Computed values

Nb3Pt4Ga2 in C2/m; r²SCAN; shortest Pt–Ga bond length 2.53 Å; nearest-neighbour spacing d(Nb–Nb) 2.68 Å
rhombohedral Na2BeGeCl6 in R3; r2SCAN+rVV10; shortest Be–Cl bond length 1.93 Å; shortest Ge–Cl bond length 2.36 Å; shortest Na–Cl bond length 2.76 Å
orthorhombic MnCo2 in Cmcm; r²SCAN; nearest-neighbour spacing d(Co–Co) 2.38 Å; shortest Mn–Co bond length 2.47 Å
hexagonal Ta2Co12P7 in P-6; r²SCAN; shortest Co–P bond length 2.12 Å; shortest Ta–P bond length 2.71 Å